Calculated properties

Q: What does PET-OMat-S (machine-learned potential) give for Ca₂VTaO₆ (P4/mmm)?
A: The cell volume V is 125.5 Å³, the number of formula units Z is 1 and the volume per atom is 12.55 Å³.

Q: What does rigid-ion Morse (force field) give for SrMgO₂ (Cmcm)?
A: The unit cell volume is 226.8 Å³ and the number of atoms in the cell is 16.

Q: What does PBE give for SrSnTi2O6 (P4/mmm)?
A: The conventional cell volume is 122.8 Å³ and the number of formula units Z is 1.

Q: What does MACE-MPA-0 (machine-learned potential) give for PtNi₄In (P-6m2)?
A: The unit-cell volume is 80.31 Å³, the number of formula units Z is 1 and the volume per atom is 13.38 Å³.

Task: estimate the r²SCAN+rVV10 result for PbCr₂I₆ (C2/m).
Answer: conventional cell volume 654.0 Å³ and number of formula units Z 2

Q: What does PBEsol give for MgP₂O₆ (C2/c)?
A: The cell volume V is 408.0 Å³, the number of formula units Z is 4 and the volume per atom is 11.33 Å³.

Q: What does PET-OMAD-S (machine-learned potential) give for CdZn₃Se₃Te (Cm)?
A: The unit cell volume is 402.4 Å³, the number of formula units Z is 2 and the volume per atom is 25.15 Å³.

Task: estimate the r²SCAN+rVV10 result for Ni₂CuIn (P4/mmm).
Answer: unit cell volume (4 atoms) 51.29 Å³

Q: What does PET-MAD-S 1.6 (machine-learned potential) give for Pb3GeSi6 (R3m)?
A: The cell volume V (hexagonal axes, Z = 3) is 786.7 Å³ and the volume per atom is 26.22 Å³.

Task: estimate the PBEsol result for Co₃GaAl₂In (C2/m).
Answer: volume of the conventional unit cell 192.9 Å³ and number of atoms in the cell 14

Task: estimate the LDA result for NbTiZnIn (P4mm).
Answer: unit cell volume 65.27 Å³, number of formula units Z 1 and volume per atom 16.32 Å³

Task: estimate the r2SCAN result for NbS₂Br₂ (C2/m).
Answer: volume of the conventional unit cell (Z = 4) 518.2 Å³

Task: estimate the r2SCAN result for AgAl₂₄O₃₆ (P2/m).
Answer: unit cell volume 664.3 Å³ and number of formula units Z 1

Q: What does r2SCAN give for Ti₃Pd₂In₃ (Immm)?
A: The unit cell volume is 286.7 Å³ and the number of atoms in the cell is 16.

Q: What does r²SCAN+D3(BJ) give for Zn₆Te₅S (Cm)?
A: The volume of the unit cell is 642.8 Å³ and the number of atoms in the cell is 24.

Task: estimate the PET-MAD-S 1.6 (machine-learned potential) result for Nb₄B₂SnS (P-6m2).
Answer: volume of the unit cell 123.4 Å³ and number of atoms in the cell 8

Q: What does r²SCAN+SOC give for Au₃In (I4/mmm)?
A: The cell volume is 291.2 Å³ and the number of atoms in the cell is 16.

Q: What does r2SCAN give for ZnCN₂ (I-42d)?
A: The unit cell volume is 417.6 Å³ and the number of formula units Z is 8.

Q: What does r2SCAN give for Sr₂PdSn₆ (P-3m1)?
A: The cell volume V is 242.8 Å³, the number of formula units Z is 1 and the volume per atom is 26.98 Å³.

Q: What does HSE06 give for BaBiO3 (Pm-3m)?
A: The cell volume V is 82.77 Å³ and the number of atoms in the cell is 5.

Q: What does LDA give for MnSe (P6₃/mmc)?
A: The unit-cell volume is 60.45 Å³ and the number of atoms in the cell is 4.

Q: What does PBEsol give for Ru₂PdNiSiGe₃ (Pm)?
A: The unit cell volume is 113.5 Å³ and the number of formula units Z is 1.

Q: What does SevenNet-0 (machine-learned potential) give for CuZnAs (P6₃mc)?
A: The volume of the conventional unit cell (6 atoms) is 109.5 Å³.

Q: What does PBE+rVV10L give for FeB-type TiSi (Pnma)?
A: The unit cell volume is 118.4 Å³, the number of formula units Z is 4 and the volume per atom is 14.80 Å³.